Calculated properties

crystal  symmetry  method  remark  total spin moment [μB/formula unit]
orthorhombic perovskite CaIrO3  -  r2SCAN meta-GGA  the magnetic order is undecided  0.00
tetragonal ThAsN  P4/nmm, tetragonal  r²SCAN+rVV10  -  0.00
hematite (Fe2O3)  -  r²SCAN+U  -  0.00
monoclinic Be2Si5N8  P21/m, monoclinic  r2SCAN meta-GGA  -  0.00